Calculated properties

Crystal & Symmetry & Theory & Result \\
\hline
orthorhombic CuMnCrO$_{4}$ & Imma, no. 74 & r2SCAN+U & energy above the convex hull 14 meV per atom; total density of states (TDOS) at E$_{F}$ 0.09 per eV per atom; Sommerfeld constant without mass enhancement 1.47 mJ/(mol K²); mass per unit volume 5.40 g/cm³ \\
La2MgPd5 & I4mm & r2SCAN meta-GGA & energy above the convex hull 106 meV per atom; energy of cohesion 4.48 eV/atom; total density of states (TDOS) at E$_{F}$ 0.43 per eV per atom; Sommerfeld constant without mass enhancement 8.00 mJ/(mol K²); mass per unit volume 8.49 g/cm³ \\
rhombohedral ScZr$_{4}$S$_{8}$ & R$\bar{3}$m, no. 166 & r2SCAN meta-GGA & energy above the convex hull 6 meV per atom; energy of cohesion 5.79 eV/atom; total density of states (TDOS) at E$_{F}$ 0.34 per eV per atom; Sommerfeld constant without mass enhancement 10.3 mJ/(mol K²); mass per unit volume 3.99 g/cm³ \\
tetragonal PaInGe$_{2}$ & P4/mmm, no. 123 & r2SCAN meta-GGA & energy above the convex hull 0.0 meV per atom; energy of cohesion 4.50 eV/atom; total density of states (TDOS) at E$_{F}$ 0.77 per eV per atom; Sommerfeld constant without mass enhancement 7.28 mJ/(mol K²); mass per unit volume 9.71 g/cm³; spin-orbit-corrected formation energy per atom -0.377 eV/atom \\